First-principles data

Q: What does r2SCAN shifted to the HSE06 gap give for Ca3MoN4 in Pmn21, #31?
A: The refractive index at long wavelengths is 2.30, the electronic permittivity is 5.28, the refractive index at 589 nm is 2.41, the birefringence at long wavelengths is 0.042, the birefringence at 589 nm is 0.053 and the Abbe number is 15.

Task: estimate the r2SCAN shifted to the HSE06 gap result for Sc2Ti2O5S2 in I4/mmm, #139.
Answer: refractive index at long wavelengths 2.56, electronic permittivity 6.57, refractive index at 589 nm 2.74, birefringence at long wavelengths 0.007, birefringence at 589 nm 0.025 and onset of direct absorption at 1 per μm 2.74 eV

Task: estimate the r2SCAN+rVV10 shifted to the HSE06 gap result for Ce4O4Br3Cl in Amm2, #38.
Answer: refractive index at long wavelengths 1.95, electronic permittivity 3.80, refractive index at 589 nm 1.98, birefringence at long wavelengths 0.040, birefringence at 589 nm 0.043 and Abbe number 45

Task: estimate the r2SCAN shifted to the HSE06 gap result for Rb3LiTc2O8 in P-3m1, #164.
Answer: refractive index at long wavelengths 1.95, electronic permittivity 3.82, refractive index at 589 nm 1.43, birefringence at long wavelengths 0.093, birefringence at 589 nm 0.700 and onset of direct absorption at 1 per μm 1.74 eV

Q: What does r2SCAN shifted to the HSE06 gap give for RbPO3 in P21/c?
A: The refractive index at long wavelengths is 1.54, the electronic permittivity is 2.37, the refractive index at 589 nm is 1.55, the birefringence at long wavelengths is 0.021, the birefringence at 589 nm is 0.021 and the Abbe number is 82.

Task: estimate the r2SCAN+U shifted to the HSE06 gap result for Mn2FeV3(PO4)6 in P1.
Answer: refractive index at long wavelengths 1.89, electronic permittivity 3.56, refractive index at 589 nm 1.73, birefringence at long wavelengths 0.033, birefringence at 589 nm 0.393 and onset of direct absorption at 1 per μm 1.83 eV

Q: What does r2SCAN+U shifted to the HSE06 gap give for SrCo3(CO3)4 in R3, #146?
A: The refractive index at long wavelengths is 1.74, the electronic permittivity is 3.04, the refractive index at 589 nm is 1.76, the birefringence at long wavelengths is 0.189, the birefringence at 589 nm is 0.201 and the Abbe number is 48.

Task: estimate the r2SCAN+rVV10 shifted to the HSE06 gap result for CuC10N4H4S4Cl2 in P-1.
Answer: refractive index at long wavelengths 2.19, electronic permittivity 4.82, refractive index at 589 nm 2.35, birefringence at long wavelengths 0.832, birefringence at 589 nm 1.299 and onset of direct absorption at 1 per μm 1.45 eV

Task: estimate the r2SCAN shifted to the HSE06 gap result for Rb2Li2RhO4 in C2/m, #12.
Answer: refractive index at long wavelengths 2.32, electronic permittivity 5.40, birefringence at long wavelengths 0.727, birefringence at 589 nm 0.832 and onset of direct absorption at 1 per μm 1.67 eV

Task: estimate the r2SCAN+U+rVV10 shifted to the HSE06 gap result for C8H18Cl3FeN2O6 in C2.
Answer: refractive index at long wavelengths 1.68, electronic permittivity 2.83, refractive index at 589 nm 1.71, birefringence at long wavelengths 0.141, birefringence at 589 nm 0.163 and Abbe number 27

Q: What does r2SCAN shifted to the HSE06 gap give for Gd2W2O9 in Pbcn?
A: The refractive index at long wavelengths is 2.14, the electronic permittivity is 4.58, the refractive index at 589 nm is 2.20, the birefringence at long wavelengths is 0.079, the birefringence at 589 nm is 0.091 and the Abbe number is 27.

Q: What does r2SCAN shifted to the HSE06 gap give for AlSnO(BO3) in Pnma, #62?
A: The refractive index at long wavelengths is 1.99, the electronic permittivity is 3.96, the refractive index at 589 nm is 2.06, the birefringence at long wavelengths is 0.160, the birefringence at 589 nm is 0.215 and the Abbe number is 19.